Computed values

| Formula | Space group | Functional | Elastic stiffness constant C44 [GPa] | Poisson's ratio (Voigt–Reuss–Hill average) |
|---|---|---|---|---|
| Pd5CuIn4 | P4/mmm | PET-MAD-S 1.6 (machine-learned potential) | 56.87 | 0.397 |